First-principles data

## Ba6Au2S (space group Pnnm)
HSE results
calculated VBM–CBM gap: 0.00 eV

## Rb2Tl2PbCl6 (rubidium thallium lead chloride) (space group No. 12)
r2SCAN+rVV10 results
E_hull: 58 meV per atom
atomization energy per atom: 3.20 eV/atom
calculated density: 4.37 g/cm³
heat of formation with spin-orbit effects included: -1.567 eV/atom

## Ga2SeTe2 (space group No. 9), temperature: 300
r2SCAN+rVV10 results
largest principal value of the r2SCAN BTE lattice thermal conductivity tensor at 300 K: 3.85 W m-1 K-1
direction-averaged phonon thermal conductivity of the isotopically pure crystal at 300 K from the Boltzmann transport equation with r2SCAN: 3.26 W m-1 K-1
r2SCAN BTE 4ph share of heat-carrying phonon scattering at T = 300 K: 14.8 %
MFP below which phonons contribute 50% of κ_lat at 300 K (r²SCAN, BTE): 73.1 nm
lattice thermal conductivity along the a axis at 300 K from the Boltzmann transport equation with r2SCAN: 3.04 W m-1 K-1
b-axis κl at T = 300 K obtained by solving the BTE with the r²SCAN functional: 2.94 W m-1 K-1

## YNi6P4 (yttrium nickel phosphide) (space group No. 187)
r²SCAN results
elastic shear modulus: 69.0 GPa
elastic modulus (E): 184 GPa
Poisson's ratio: 0.33
calculated density: 6.99 g/cm³
B: 181 GPa
universal elastic anisotropy (AU): 0.04

## GeO4Sn (space group No. 65), (100) in-plane biaxial strain of -2.4%
r²SCAN results
electron band mass: 0.24 mₑ

## Y6RuO12 (yttrium ruthenium oxide) (space group No. 148)
GW (G₀W₀@HSE06) results
calculated VBM–CBM gap: 1.72 eV

## lanthanum ditelluride (space group No. 28)
r2SCAN + spin-orbit coupling results
remark: The undoped crystal's own electrons and holes change the coefficient by 10 μV/K or more up to 10²⁰ per cm³ at 300 K, up to 10²⁰ at 600 K and up to 10²⁰ at 900 K, and the second set's often at heavier doping and lower temperature too. Those values hang on the overlap, and on giving electrons and holes the same relaxation time. r2SCAN can close a real gap. HSE06 gives these bands no gap
undoped thermopower S at 300 K with relaxation time inversely proportional to the DOS: 90 μV K⁻¹
undoped thermopower S at 600 K with relaxation time inversely proportional to the DOS: 108 μV K⁻¹
undoped thermopower S at 900 K with relaxation time inversely proportional to the DOS: 104 μV K⁻¹

## GaScIn2N4 (gallium scandium indium nitride) (space group No. 8), (100) in-plane biaxial strain of +1%
MACE-MPA-0 (machine-learned potential) results
atomic volume: 12.0 Å3/atom

## Ba2BrHO (space group No. 67)
HSE results
calculated VBM–CBM gap: 4.45 eV

## La-Ga-Al compound LaGa2Al2 (space group No. 139)
r²SCAN results
plasma frequency: 5.21 eV
Fermi velocity vF (rms): 6.97 ×10⁵ m/s
product of electrical resistivity ρ and carrier mean free path λ: 13.3 ×10⁻¹⁶ Ω m²
lowest plasma frequency ωp: 4.76 eV
highest plasma frequency ωp in any direction: 6.02 eV
resistivity–mean free path product along the best axis: 10.0 ×10⁻¹⁶ Ω m²

## Pd5InSe2 (palladium indium selenide) (space group No. 139)
r2SCAN+rVV10 results
atomic volume: 18.1 Å3/atom

## AgPuO4 (silver plutonium oxide) (space group No. 65)
r²SCAN results
calculated density: 8.17 g/cm³